r²SCAN+U+rVV10 predicts that Cs3Cu2Cl7 [Ccce] has a unit-cell volume of 1364 Å³, a number of formula units Z of 4 and a volume per atom of 28.42 Å³. GFN1-xTB (tight binding) gives Ga6AlN2As5 [Cm, #8] a unit-cell volume (Z = 2) of 559.8 Å³. r²SCAN gives Y6O6(CN2)2Te [P-3m1, #164] a unit-cell volume of 289.9 Å³ and a number of formula units Z of 1. SevenNet-l3i5 (machine-learned potential) gives Ni2PtAl5 [Imm2, #44] a unit-cell volume (Z = 2) of 218.8 Å³ and a volume per atom of 13.68 Å³. HSE06 predicts that AgInSTe [I212121] has a unit-cell volume of 467.0 Å³ and a number of formula units Z of 4. PET-MAD-S 1.6 (machine-learned potential) gives HfSiC2 [R3m] a unit-cell volume (hexagonal axes) of 157.2 Å³ and a number of formula units Z of 3. PBE+U gives BaNb2V2O11 [R-3m] a unit-cell volume (hexagonal axes) of 789.1 Å³, a number of atoms in the cell of 48 and a volume per atom of 16.44 Å³. r²SCAN gives SrPd2SnAs [Fmm2] a unit-cell volume (Z = 4) of 436.2 Å³.